Calculated properties

## ZnSe
GGA-PBEsol results
calculated bandgap energy: 1.2 eV
observed: band gap 2.67 eV (zincblende)

## ZnBi2O6 (space group P42/mnm), +2% biaxial strain in the (001) plane
LDA results
calculated bandgap energy: 0.0 eV
observed: unstrained ZnBi2O6 (P42/mnm): optical gap 1.53 eV (diffuse reflectance)

## Na2Te (space group Fm-3m)
PBE0@PBE results
calculated bandgap energy: 3.5 eV

## Sn2S3Se (space group Cm), -0.75% biaxial strain in the (100) plane
HSE06@PBE results
calculated bandgap energy: 1.7 eV